CrIr2 (C2/m) by HISS -> unit cell volume (6 atoms) 83.47 Å³
TaSn (P-3m1) by PET-OMat-S (machine-learned potential) -> cell volume V 98.47 Å³, number of formula units Z 2
Bi₄P₂Te₅Se (P3m1) by optB88-vdW -> conventional cell volume 374.6 Å³, number of atoms in the cell 12
AgBiCr₂O₈ (I-4) by rVV10+U -> cell volume (Z = 2) 309.0 Å³, volume per atom 12.87 Å³